Computed values

DFT-r2SCAN gives VCo2Al [Fm-3m] a unit cell volume (Z = 4) of 187.1 Å³. DFT-PBE predicts that rock salt barium selenide has a cell volume of 295.2 Å³, a number of atoms in the cell of 8 and a volume per atom of 36.90 Å³. r2SCAN+D3(BJ) gives TaHf2S4Se2 [Cm] a cell volume (18 atoms) of 399.2 Å³. PET-OMat-S (machine-learned potential) predicts that IrRu$_2$MoO$_8$ [Cmm2] has a volume of the conventional unit cell of 264.2 Å³ and a number of formula units Z of 2. DFT-PBEsol predicts that CoZr$_6$Se$_2$ [P$\bar{6}$2m] has a conventional cell volume of 168.6 Å³, a number of atoms in the cell of 9 and a volume per atom of 18.73 Å³. DFT-PBE predicts that SrCaPb6 [P4/mmm] has a unit cell volume of 251.5 Å³ and a number of formula units Z of 1. DFT-r2SCAN gives SnHgCl$_6$ [R$\bar{3}$] a volume of the conventional unit cell (hexagonal axes) of 613.4 Å³ and a number of atoms in the cell of 24. DFT-r2SCAN gives SnRu$_3$Sc$_2$ [P$\bar{3}$m1] a unit cell volume of 97.38 Å³ and a number of formula units Z of 1. HSEsol gives CdMg$_2$Te$_3$ [Cc] a volume of the conventional unit cell of 800.4 Å³ and a number of formula units Z of 4. DFT-HSE06 predicts that Ta$_4$BaO$_6$ [P4/mmm] has a cell volume (11 atoms) of 142.4 Å³. DFT-PBE predicts that Cd$_{2}$ZrTiO$_{4}$S$_{2}$ [I4mm] has a conventional cell volume of 331.2 Å³ and a number of formula units Z of 2. DFT-r2SCAN gives CsO$_3$Cl [P2$_1$/m] a cell volume of 218.9 Å³ and a number of formula units Z of 2. DFT-PBE predicts that gallium arsenide has a cell volume V of 191.9 Å³ and a number of formula units Z of 4. PET-OMat-S (machine-learned potential) gives PtZnF$_6$ [R$\bar{3}$] a cell volume (hexagonal axes, Z = 3) of 317.5 Å³. r2SCAN+U gives NbMnSbO$_6$ [P$\bar{4}$2$_1$m] a volume of the conventional unit cell (Z = 2) of 212.8 Å³. PET-OMat-S (machine-learned potential) predicts that Sn$_2$AgLi$_2$ [I4$_1$/amd] has a unit-cell volume (20 atoms) of 432.0 Å³.